At the DFT-r2SCAN level, B2Fe3Gd (space group P6/mmm) shows a unit-cell volume of 69.66 Å³, a number of atoms in the cell of 6 and a volume per atom of 11.61 Å³.

According to r2SCAN+rVV10, Ge6W8Mo3As6Te5Se2S15 (space group P3) has a unit-cell volume (45 atoms) of 975.6 Å³.

At the r2SCAN+rVV10 level, In2Se5Te (space group P1) shows a unit-cell volume of 1396 Å³ and a number of formula units Z of 6.

At the DFT-PBEsol level, F2LiRb (space group C2/c) shows a unit-cell volume of 497.3 Å³ and a number of formula units Z of 8.